Simulation summary

monazite-type LaCrO₄ by r²SCAN+U -> cell volume V 329.3 Å³, number of formula units Z 4
ScNbB₂ (space group No. 38) by SevenNet-l3i5 (machine-learned potential) -> unit-cell volume 99.22 Å³, number of formula units Z 2
ScInGaN₃ (space group No. 156) by PBEsol -> unit cell volume 66.28 Å³, number of formula units Z 1, volume per atom 11.05 Å³
ScIn₂N₃ (space group No. 44) by PBEsol -> cell volume V (12 atoms) 180.3 Å³, volume per atom 15.03 Å³
GeAt₂ (space group No. 166) by r²SCAN+rVV10 -> cell volume (hexagonal axes, 9 atoms) 342.2 Å³
MnP-type PtGe by vdW-DF3-opt2 -> cell volume V (Z = 4) 132.6 Å³
WP (space group No. 187) by r2SCAN -> unit cell volume 28.95 Å³, number of atoms in the cell 2
ordered Mg₀.₇₅Zn₀.₂₅O (space group No. 6) by PBEsol -> cell volume 190.1 Å³, number of atoms in the cell 16
Ra₃In₄Se₅ (space group No. 164) by r²SCAN+rVV10 -> conventional cell volume 401.4 Å³, number of formula units Z 1
Ni₂AuAgIn₄ (space group No. 10) by r²SCAN+rVV10 -> cell volume (Z = 1) 155.7 Å³, volume per atom 19.47 Å³
Pb2TiSnO6 (space group I4mm) by MACE-MPA-0 (machine-learned potential) -> cell volume 298.5 Å³, number of formula units Z 2, volume per atom 14.92 Å³
ordered In₁.₅Al₀.₅O₃ (space group No. 146) by SevenNet-l3i5 (machine-learned potential) -> unit-cell volume (hexagonal axes, 30 atoms) 358.5 Å³
LiTlS (space group No. 129) by rev-vdW-DF2 -> unit cell volume 130.1 Å³, number of formula units Z 2
CuCd₂GaSe₄ (space group No. 121) by r2SCAN -> cell volume V (Z = 2) 402.9 Å³
ordered Sn₀.₁₂₅Si₀.₈₇₅ (space group No. 146) by GFN1-xTB (tight binding) -> volume of the unit cell (hexagonal axes) 492.9 Å³, number of atoms in the cell 24, volume per atom 20.54 Å³
Ga₂BrF (space group No. 119) by HSE06+D3 -> unit-cell volume (Z = 2) 216.0 Å³